Computed values

[r²SCAN] MnP-type iridium monosilicide: unit cell volume = 113.1 Å³, number of atoms in the cell = 8, volume per atom = 14.14 Å³
[r²SCAN] CeIn3 (Pm-3m, no. 221): unit cell volume = 103.6 Å³, number of formula units Z = 1, volume per atom = 25.90 Å³
[GGA-PBEsol] Pd4Ni3Ga (I4/mmm, no. 139): unit cell volume = 206.9 Å³, number of formula units Z = 2, volume per atom = 12.93 Å³
[r²SCAN] Ca3SbBO3 (P63/mmc, no. 194): unit cell volume (Z = 2) = 291.5 Å³, volume per atom = 18.22 Å³
[r²SCAN] Rh3CuAl2 (P-3m1, no. 164): unit-cell volume = 78.06 Å³, number of atoms in the cell = 6
[r²SCAN] Sc6AlFeO2 (Fm-3m, no. 225): unit cell volume (Z = 4) = 666.4 Å³
[MACE-MPA-0+D3(BJ) (machine-learned potential)] SrGa4Se7 (C2/c, no. 15): cell volume (Z = 4) = 1325 Å³, volume per atom = 27.61 Å³
[PET-MAD-S 1.6 (machine-learned potential)] Ag3In (I4/mmm, no. 139): unit cell volume (8 atoms) = 147.3 Å³
[PET-OMat-S (machine-learned potential)] MnFeAs (P-62m): unit cell volume = 118.0 Å³, number of formula units Z = 3
[r²SCAN+U] inverse trirutile V2WO6: volume of the conventional unit cell = 191.9 Å³, number of atoms in the cell = 18, volume per atom = 10.66 Å³
[r²SCAN-L] SnAuAgIn (I-4m2, no. 119): cell volume V = 172.8 Å³, number of formula units Z = 2, volume per atom = 21.60 Å³
[PET-MAD-S 1.6 (machine-learned potential)] K2Au3 (Immm, no. 71): cell volume = 272.7 Å³, number of atoms in the cell = 10
[r²SCAN] ErNiGeSi2 (Cmmm): unit cell volume (Z = 4) = 328.4 Å³
[MACE-MPA-0 (machine-learned potential)] Ir6Pt (C2/m): unit cell volume (Z = 2) = 202.5 Å³
[r²SCAN] Mn4InAlC2 (P-6m2, no. 187): volume of the unit cell = 96.88 Å³, number of formula units Z = 1
[r²SCAN] Y3GaSe2 (Immm, no. 71): unit cell volume (12 atoms) = 295.7 Å³